Computed values

TiAg3Zn4 (space group P4/mmm)
functional: r2SCAN
average partial charge on titanium by Bader partitioning: 1.04 e
average partial charge on silver by Bader partitioning: -0.27 e
average partial charge on zinc by Bader partitioning: -0.06 e

Br8H2KSb (space group P-1, No. 2)
functional: r2SCAN+rVV10
average partial charge on potassium by Bader partitioning: 0.87 e
average partial charge on antimony by Bader partitioning: 1.83 e
average partial charge on hydrogen by Bader partitioning: 0.21 e
average partial charge on bromine by Bader partitioning: -0.39 e

ScNiAl4 (space group Cmcm)
functional: r2SCAN
average partial charge on scandium by Bader partitioning: 1.47 e
average partial charge on nickel by Bader partitioning: -3.84 e
average partial charge on aluminum by Bader partitioning: 0.59 e

Bi2La6Ni (space group P-62m, No. 189)
functional: r2SCAN+rVV10
average partial charge on lanthanum by Bader partitioning: 0.86 e
average partial charge on nickel by Bader partitioning: -1.77 e
average partial charge on bismuth by Bader partitioning: -1.71 e

AsLa2Ni (space group Cmcm, No. 63)
functional: r2SCAN+rVV10
average partial charge on lanthanum by Bader partitioning: 1.42 e
average partial charge on nickel by Bader partitioning: -1.10 e
average partial charge on arsenic by Bader partitioning: -1.75 e

CrMnRuSn (space group F-43m, No. 216)
functional: r2SCAN
average partial charge on chromium by Bader partitioning: 0.48 e
average partial charge on manganese by Bader partitioning: 0.52 e
average partial charge on ruthenium by Bader partitioning: -0.99 e
average partial charge on tin by Bader partitioning: -0.01 e

B4Eu3H12O3 (space group Cmc21, No. 36)
functional: r2SCAN
average partial charge on europium by Bader partitioning: 1.62 e
average partial charge on hydrogen by Bader partitioning: -0.65 e
average partial charge on boron by Bader partitioning: 1.93 e
average partial charge on oxygen by Bader partitioning: -1.59 e

Ge4Hf4Ni (space group C2/m, No. 12)
functional: r2SCAN
average partial charge on hafnium by Bader partitioning: 1.41 e
average partial charge on nickel by Bader partitioning: -0.57 e
average partial charge on germanium by Bader partitioning: -1.27 e

Br6NaSnTl (space group P-31c, No. 163)
functional: r2SCAN+rVV10
average partial charge on sodium by Bader partitioning: 0.87 e
average partial charge on thallium by Bader partitioning: 0.73 e
average partial charge on tin by Bader partitioning: 1.80 e
average partial charge on bromine by Bader partitioning: -0.57 e

Ag4Ba3 (space group C2/m, No. 12)
functional: r2SCAN
average partial charge on barium by Bader partitioning: 1.17 e
average partial charge on silver by Bader partitioning: -0.88 e

dicalcium plumbide (space group Pnma, No. 62)
functional: r2SCAN
average partial charge on calcium by Bader partitioning: 1.32 e
average partial charge on lead by Bader partitioning: -2.63 e

InMg (space group I41/amd, No. 141)
functional: r2SCAN
average partial charge on magnesium by Bader partitioning: 1.38 e
average partial charge on indium by Bader partitioning: -1.38 e

AuSiSr2 (space group P21/m, No. 11)
functional: r2SCAN
average partial charge on strontium by Bader partitioning: 1.34 e
average partial charge on gold by Bader partitioning: -1.54 e
average partial charge on silicon by Bader partitioning: -1.13 e

O9Pb3TiZr2 (space group Cm, No. 8)
functional: r2SCAN
average partial charge on lead by Bader partitioning: 1.39 e
average partial charge on zirconium by Bader partitioning: 2.66 e
average partial charge on titanium by Bader partitioning: 2.31 e
average partial charge on oxygen by Bader partitioning: -1.31 e

CoF11NaZr2 (space group C2/m, No. 12)
functional: r2SCAN+U
average partial charge on sodium by Bader partitioning: 0.92 e
average partial charge on cobalt by Bader partitioning: 1.60 e
average partial charge on zirconium by Bader partitioning: 2.90 e
average partial charge on fluorine by Bader partitioning: -0.76 e

Bi4Cs6O9 (space group P-1, No. 2)
functional: r2SCAN
average partial charge on cesium by Bader partitioning: 0.83 e
average partial charge on bismuth by Bader partitioning: 1.61 e
average partial charge on oxygen by Bader partitioning: -1.27 e

cesium trifluoride (space group R-3m, No. 166)
functional: r2SCAN
average partial charge on cesium by Bader partitioning: 0.96 e
average partial charge on fluorine by Bader partitioning: -0.32 e

B12H12Sn (space group C2/c, No. 15)
functional: r2SCAN
average partial charge on tin by Bader partitioning: 1.37 e
average partial charge on boron by Bader partitioning: 0.50 e
average partial charge on hydrogen by Bader partitioning: -0.62 e

In2TeO6 (space group Pnnm)
functional: r2SCAN
average partial charge on indium by Bader partitioning: 2.03 e
average partial charge on tellurium by Bader partitioning: 3.43 e
average partial charge on oxygen by Bader partitioning: -1.25 e

Cl6NaNp (space group C2/m, No. 12)
functional: r2SCAN+rVV10
average partial charge on sodium by Bader partitioning: 0.89 e
average partial charge on neptunium by Bader partitioning: 2.38 e
average partial charge on chlorine by Bader partitioning: -0.55 e

Co4InSn6 (space group I-42m)
functional: r2SCAN
average partial charge on cobalt by Bader partitioning: -0.44 e
average partial charge on indium by Bader partitioning: 0.33 e
average partial charge on tin by Bader partitioning: 0.24 e

HfPtZn (space group P-62m)
functional: r2SCAN
average partial charge on hafnium by Bader partitioning: 1.81 e
average partial charge on platinum by Bader partitioning: -1.88 e
average partial charge on zinc by Bader partitioning: 0.07 e

AcBaMnO4 (space group I4mm, No. 107)
functional: r2SCAN+U
average partial charge on barium by Bader partitioning: 1.52 e
average partial charge on manganese by Bader partitioning: 1.75 e
average partial charge on actinium by Bader partitioning: 2.23 e
average partial charge on oxygen by Bader partitioning: -1.38 e

Al2CsO16P5 (space group Pc, No. 7)
functional: r2SCAN
average partial charge on cesium by Bader partitioning: 0.93 e
average partial charge on aluminum by Bader partitioning: 2.63 e
average partial charge on phosphorus by Bader partitioning: 3.89 e
average partial charge on oxygen by Bader partitioning: -1.60 e

AgAu4SiZn2 (space group R-3m, No. 166)
functional: r2SCAN
average partial charge on silver by Bader partitioning: 0.08 e
average partial charge on gold by Bader partitioning: -0.52 e
average partial charge on zinc by Bader partitioning: 0.57 e
average partial charge on silicon by Bader partitioning: 0.88 e

GaIr5W4 (space group P4/mmm, No. 123)
functional: r2SCAN
average partial charge on tungsten by Bader partitioning: 0.94 e
average partial charge on iridium by Bader partitioning: -0.90 e
average partial charge on gallium by Bader partitioning: 0.74 e

K4AgBr6 (space group P4/mnc)
functional: r2SCAN+rVV10
average partial charge on potassium by Bader partitioning: 0.84 e
average partial charge on silver by Bader partitioning: 0.61 e
average partial charge on bromine by Bader partitioning: -0.66 e

C6H14F4N2O2Zr (space group P-1, No. 2)
functional: r2SCAN+rVV10
average partial charge on nitrogen by Bader partitioning: -1.32 e
average partial charge on hydrogen by Bader partitioning: 0.08 e
average partial charge on zirconium by Bader partitioning: 2.84 e
average partial charge on carbon by Bader partitioning: 0.70 e
average partial charge on oxygen by Bader partitioning: -1.27 e
average partial charge on fluorine by Bader partitioning: -0.76 e

AuBi2Pd8 (space group C2/m, No. 12)
functional: r2SCAN
average partial charge on palladium by Bader partitioning: -0.13 e
average partial charge on gold by Bader partitioning: -0.19 e
average partial charge on bismuth by Bader partitioning: 0.63 e

Ba2MoO6Y (space group I4/mmm, No. 139)
functional: r2SCAN+U
average partial charge on barium by Bader partitioning: 1.59 e
average partial charge on yttrium by Bader partitioning: 2.20 e
average partial charge on molybdenum by Bader partitioning: 2.67 e
average partial charge on oxygen by Bader partitioning: -1.34 e

InNbZr2 (space group P4/mmm, No. 123)
functional: r2SCAN
average partial charge on zirconium by Bader partitioning: 0.86 e
average partial charge on niobium by Bader partitioning: -0.48 e
average partial charge on indium by Bader partitioning: -1.24 e

BaCClNS (space group P21/m, No. 11)
functional: r2SCAN
average partial charge on barium by Bader partitioning: 1.63 e
average partial charge on carbon by Bader partitioning: 0.55 e
average partial charge on nitrogen by Bader partitioning: -1.46 e
average partial charge on sulfur by Bader partitioning: 0.09 e
average partial charge on chlorine by Bader partitioning: -0.81 e